Pd8Sn2Ge (Immm)
functional: r2SCAN
N(EF) including spin-orbit coupling: 0.38 per eV per atom

Cs2KRhF6 (Fm-3m)
functional: r2SCAN
electron density-of-states effective mass: 7.1 m_0
conduction band effective density of states Nc at 300 K: 4.8e+20 cm^-3
CB1–CB2 separation: 0.05 eV
hole effective mass mh*: 38 m_0
valence band DOS mass: 50 m_0
effective DOS Nv (T = 300 K): 8.9e+21 cm^-3